Calculated properties

compound  space group  method  magnetic moment [Bohr magnetons per atom]
Cr<sub>3</sub>Li<sub>7</sub>O<sub>10</sub>  Fddd  r2SCAN  0.2
B<sub>4</sub>Ir<sub>4</sub>RuSr<sub>2</sub>  Fmmm  r2SCAN  0.0